Computed values

monoclinic GaNaP3Sr2 (C2/m)
functional: DFT-r2SCAN
volume of the unit cell: 1345 Å³
number of formula units Z: 8
volume per atom: 24.01 Å³

tetragonal Ge4Ir5RuTa2 (I4/mmm)
functional: DFT-PBEsol
volume of the unit cell (24 atoms): 347.3 Å³

orthorhombic Ga2LuO6Y (Imm2)
functional: DFT-r2SCAN
volume of the unit cell (Z = 2): 218.4 Å³
volume per atom: 10.92 Å³

SrPdSn (P-62m)
functional: DFT-r2SCAN
volume of the unit cell (Z = 3): 220.6 Å³

orthorhombic AgF2Li (Pmn2_1)
functional: DFT-PBE
volume of the unit cell: 108.9 Å³
number of atoms in the cell: 8

orthorhombic GdS3Sc (Pnma)
functional: r²SCAN0
volume of the unit cell (Z = 4): 430.6 Å³
volume per atom: 21.53 Å³

orthorhombic CCr3 (Pnma)
functional: DFT-PBEsol
volume of the unit cell: 150.7 Å³
number of atoms in the cell: 16

cubic AsRhSe (P2_13)
functional: TM
volume of the unit cell: 209.5 Å³
number of formula units Z: 4
volume per atom: 17.45 Å³

rhombohedral S6Sn7Te (R-3m)
functional: DFT-PBEsol
volume of the unit cell (hexagonal axes): 1032 Å³
number of formula units Z: 3

rhombohedral Ge2Sb2Te (R-3m)
functional: r²SCAN+rVV10
volume of the unit cell (hexagonal axes, 15 atoms): 378.6 Å³

triclinic Ag4CoS3 (P-1)
functional: r²SCAN+rVV10
volume of the unit cell: 312.0 Å³
number of formula units Z: 2

Sc2HfO4 (Cmmm)
functional: DFT-PBEsol
volume of the unit cell: 170.0 Å³
number of atoms in the cell: 14